1. intermetallic Hf3Rh2IrGa3 (P-62m): r²SCAN average Bader volume of Hf 13.4 Å³, average Bader volume of Rh 21.2 Å³, average Bader volume of Ir 21.7 Å³, average Bader volume of Ga 14.9 Å³
2. SrBOF3 (P21/c): r²SCAN average Bader volume of Sr 16.5 Å³, average Bader volume of B 1.1 Å³, average Bader volume of O 13.2 Å³, average Bader volume of F 12.9 Å³
3. tantala (Ta2O5) (Cmcm): r²SCAN average Bader volume of Ta 9.6 Å³, average Bader volume of O 15.6 Å³
4. Mg2Ag7In2 (Imm2): r²SCAN average Bader volume of Mg 6.3 Å³, average Bader volume of Ag 21.9 Å³, average Bader volume of In 22.0 Å³